Simulation summary

r²SCAN run on V5Cr4Al [P4/mmm, tetragonal] finished: zz component of the Al electric-field-gradient tensor in its principal axis system = -1.04 ×10²¹ V/m², η_Q(Al) = 0.00, size of the Al NMR quadrupolar coupling C_Q = 3.68 MHz, max. NQR freq. (Al) = 1.11 MHz
r2SCAN+rVV10 run on NaAgCd2Cl6 [C2/c] finished: zz component of the Na electric-field-gradient tensor in its principal axis system = -0.23 ×10²¹ V/m², η_Q(Na) = 0.70, size of the Na NMR quadrupolar coupling C_Q = 0.590 MHz, max. NQR freq. (Na) = 0.318 MHz, zz component of the Ag electric-field-gradient tensor in its principal axis system = 2.38 ×10²¹ V/m², η_Q(Ag) = 0.74
r²SCAN run on YPO4 [P21/c] finished: zz component of the Y electric-field-gradient tensor in its principal axis system = 6.27 ×10²¹ V/m², η_Q(Y) = 0.41, zz component of the P electric-field-gradient tensor in its principal axis system = -1.06 ×10²¹ V/m², η_Q(P) = 0.48
r2SCAN+U run on NaCrPuO6 [C2/c, monoclinic] finished: zz component of the Na electric-field-gradient tensor in its principal axis system = -1.13 ×10²¹ V/m², η_Q(Na) = 0.99, size of the Na NMR quadrupolar coupling C_Q = 2.84 MHz, max. NQR freq. (Na) = 1.63 MHz, zz component of the Cr electric-field-gradient tensor in its principal axis system = 3.26 ×10²¹ V/m², η_Q(Cr) = 0.60
r²SCAN run on Sc3Cu3Sb4 [I-43d] finished: zz component of the Sc electric-field-gradient tensor in its principal axis system = 1.68 ×10²¹ V/m², η_Q(Sc) = 0.00, size of the Sc NMR quadrupolar coupling C_Q = 8.92 MHz, max. NQR freq. (Sc) = 1.91 MHz, zz component of the Cu electric-field-gradient tensor in its principal axis system = 0.92 ×10²¹ V/m², η_Q(Cu) = 0.00
r²SCAN run on Hf4SiC2Sb [P-6m2, hexagonal] finished: zz component of the Si electric-field-gradient tensor in its principal axis system = -7.76 ×10²¹ V/m², η_Q(Si) = 0.00, zz component of the C electric-field-gradient tensor in its principal axis system = 0.15 ×10²¹ V/m², η_Q(C) = 0.00, zz component of the Sb electric-field-gradient tensor in its principal axis system = -18.7 ×10²¹ V/m², η_Q(Sb) = 0.00
r2SCAN+rVV10 run on K3YBi2Se6 [C2/m, monoclinic] finished: zz component of the Y electric-field-gradient tensor in its principal axis system = 1.42 ×10²¹ V/m², η_Q(Y) = 0.11, zz component of the Bi electric-field-gradient tensor in its principal axis system = -2.10 ×10²¹ V/m², η_Q(Bi) = 0.00, size of the Bi NMR quadrupolar coupling C_Q = 21.4 MHz, max. NQR freq. (Bi) = 3.57 MHz
r2SCAN+rVV10 run on Na3CrV2Te6 [C2/m, monoclinic] finished: zz component of the Cr electric-field-gradient tensor in its principal axis system = 1.70 ×10²¹ V/m², η_Q(Cr) = 0.86, size of the Cr NMR quadrupolar coupling C_Q = 6.15 MHz, max. NQR freq. (Cr) = 3.43 MHz, zz component of the V electric-field-gradient tensor in its principal axis system = -2.33 ×10²¹ V/m², η_Q(V) = 0.40
r²SCAN run on Pu2Ni2Sn [P4/mbm, tetragonal] finished: zz component of the Ni electric-field-gradient tensor in its principal axis system = 5.54 ×10²¹ V/m², η_Q(Ni) = 0.13, size of the Ni NMR quadrupolar coupling C_Q = 21.7 MHz, max. NQR freq. (Ni) = 10.9 MHz, zz component of the Sn electric-field-gradient tensor in its principal axis system = 6.33 ×10²¹ V/m², η_Q(Sn) = 0.00
r²SCAN run on MnGeOS [Pbca, orthorhombic] finished: zz component of the S electric-field-gradient tensor in its principal axis system = 7.25 ×10²¹ V/m², η_Q(S) = 0.44, size of the S NMR quadrupolar coupling C_Q = 12.2 MHz, max. NQR freq. (S) = 6.28 MHz
r²SCAN run on CaPd2Ga2 [P4/nmm, tetragonal] finished: zz component of the Ca electric-field-gradient tensor in its principal axis system = 1.11 ×10²¹ V/m², η_Q(Ca) = 0.00, size of the Ca NMR quadrupolar coupling C_Q = 1.10 MHz, max. NQR freq. (Ca) = 0.236 MHz
r2SCAN+U run on K2Cu3Zn(PO4)3F [P21/m, monoclinic] finished: zz component of the Zn electric-field-gradient tensor in its principal axis system = 1.71 ×10²¹ V/m², η_Q(Zn) = 0.37, size of the Zn NMR quadrupolar coupling C_Q = 5.03 MHz, max. NQR freq. (Zn) = 1.47 MHz, zz component of the F electric-field-gradient tensor in its principal axis system = 8.22 ×10²¹ V/m², η_Q(F) = 0.88